Calculated properties

DFT (r2SCAN) run on CoNiV2As4 in P-3m1, on the lattice of CoNiV2P4 finished: mean distance to the nearest neighbour = 2.299 Å, mean distance from the As site to its 6 nearest neighbours = 2.335 Å
DFT (r2SCAN) run on Ti2NbRu6Al3 in P-3m1, (10-10) surface, 7.4 Å film finished: mean distance to the nearest neighbour = 2.511 Å, distance between the film's outermost nuclei = 6.075 Å, shortest distance between two atoms = 2.400 Å
DFT (r2SCAN) run on Pt5Ni4Cu in P4/mmm, (110) surface, 5.7 Å film finished: mean distance to the nearest neighbour = 2.578 Å, distance between the film's outermost nuclei = 3.784 Å, shortest distance between two atoms = 2.552 Å
DFT (r2SCAN) run on rhombohedral PtZnF6 in #148, cell parameters taken from PtHgF6 finished: mean distance to the nearest neighbour = 1.973 Å, mean distance from the Zn site to its 6 nearest neighbours = 2.059 Å
DFT (r2SCAN) run on Ti4InSbN2 in P-6m2, (11-20) surface, 4.7 Å film finished: mean distance to the nearest neighbour = 2.207 Å, distance between the film's outermost nuclei = 4.253 Å, shortest distance between two atoms = 1.947 Å
DFT (r2SCAN) run on alpha-UH2O4, (100)-plane biaxial strain: +3%, cell clamped out of plane (remark: doubtful: two programs disagree under PBEsol) finished: mean distance to the nearest neighbour = 1.320 Å, shortest distance from U to its first shell of neighbours = 1.783 Å, longest distance from U to its first shell of neighbours = 1.783 Å
DFT (r2SCAN) run on tetragonal NiCuSn4 in #123, [110]–[001] shear strain: +2.4% finished: mean distance to the nearest neighbour = 2.710 Å, shortest distance from Cu to its first shell of neighbours = 2.745 Å, longest distance from Cu to its first shell of neighbours = 2.778 Å
DFT (r2SCAN) run on BaRh2In5 in Immm, (010) surface, 11.7 Å film finished: mean distance to the nearest neighbour = 2.744 Å, distance between the film's outermost nuclei = 10.65 Å, shortest distance between two atoms = 2.565 Å